| crystal | space group | method | remark | result |
|---|---|---|---|---|
| N6Ta2Y3 | I4/mmm | DFT-r2SCAN | has imaginary modes | phonon ω_min (imaginary modes negative) -161 cm⁻¹; highest lattice vibrational frequency 959 cm⁻¹ |
| NH4VO3 | Pbcm | r2SCAN+rVV10 | has imaginary modes | phonon ω_min (imaginary modes negative) -56 cm⁻¹; highest lattice vibrational frequency 3428 cm⁻¹; highest longitudinal-optic mode frequency at the Brillouin zone centre 3428 cm⁻¹ |
| carbon (C) | R-3m | r2SCAN+rVV10 | has imaginary modes | phonon ω_min (imaginary modes negative) -34 cm⁻¹; highest lattice vibrational frequency 1644 cm⁻¹ |
| In2S2Se | P-3m1 | r2SCAN+rVV10 | has imaginary modes | phonon ω_min (imaginary modes negative) -55 cm⁻¹; highest lattice vibrational frequency 314 cm⁻¹; highest longitudinal-optic mode frequency at the Brillouin zone centre 303 cm⁻¹ |
| Ca4F3Mg4O17P4 | C2 | DFT-r2SCAN | has imaginary modes | phonon ω_min (imaginary modes negative) -41 cm⁻¹; highest lattice vibrational frequency 1105 cm⁻¹; highest longitudinal-optic mode frequency at the Brillouin zone centre 1103 cm⁻¹ |
| STO (SrTiO3) | Imma | DFT-r2SCAN | has imaginary modes | phonon ω_min (imaginary modes negative) -89 cm⁻¹; highest lattice vibrational frequency 837 cm⁻¹ |
| Ge3Sc2 | Immm | DFT-r2SCAN | has imaginary modes | phonon ω_min (imaginary modes negative) -42 cm⁻¹; highest lattice vibrational frequency 276 cm⁻¹ |
| O10Si4SnZn | P4/ncc | DFT-r2SCAN | has imaginary modes | phonon ω_min (imaginary modes negative) -63 cm⁻¹; highest lattice vibrational frequency 1239 cm⁻¹; highest longitudinal-optic mode frequency at the Brillouin zone centre 1239 cm⁻¹ |